Pt2Co5Cu [Cmmm] was studied in r²SCAN, where its unit cell volume (16 atoms) equals 195.6 Å³. Within r²SCAN, Ti2PtB2 [Cmmm] is found to have a unit cell volume (10 atoms) of 113.0 Å³. TiOsGa2 [F-43m] was studied in SevenNet-l3i5 (machine-learned potential), where its unit cell volume (Z = 4) equals 235.5 Å³. Within PET-OMAD-S (machine-learned potential), TaTiCN [P3m1] is found to have a volume of the unit cell of 42.18 Å³ and a number of atoms in the cell of 4.